We ran PBEsol+DMFT on SiCoGe (Pnma) (+2% [010] uniaxial strain, lateral dimensions fixed) and found that its electronic heat capacity coefficient γ is 5.823 mJ/(mol K²).

We ran DFT-r2SCAN on DyIr3B2 (P6/mmm) (remark: 4f levels left out) and found that its energy above hull is 5 meV/atom, its states at Fermi level is 0.28 per eV per atom, its unenhanced Sommerfeld coefficient is 3.96 mJ/(mol K²), its density is 15.8 g/cm³ and its formation energy with spin-orbit coupling is -0.751 eV/atom.

We ran PBEsol+DMFT on B2 VRu (Pm-3m) and found that its electronic heat capacity coefficient γ is 9.950 mJ/(mol K²).

We ran DFT-r2SCAN on V4GeC2Sb (P-6m2) and found that its energy above hull is 86 meV/atom, its cohesive energy is 5.47 eV/atom, its states at Fermi level is 0.46 per eV per atom, its unenhanced Sommerfeld coefficient is 8.56 mJ/(mol K²), its density is 6.91 g/cm³ and its formation energy with spin-orbit coupling is -0.427 eV/atom.